{"formula": "rhombohedral MnTiO3(01-12)/hexagonal WSe2(0001) stack", "xc": "r²SCAN+rVV10", "work of separation [J/m²]": 0.465, "shortest distance across [Å]": 2.98, "interface dipole [eV]": 0.206}
{"formula": "La3ZnSi3", "sg": "Imm2", "xc": "r2SCAN meta-GGA", "elastic constant (C11) [GPa]": 148, "elastic constant (C12) [GPa]": 48.5, "elastic constant (C13) [GPa]": 31.4, "elastic constant (C22) [GPa]": 118, "elastic constant (C23) [GPa]": 43.7, "elastic constant (C33) [GPa]": 139}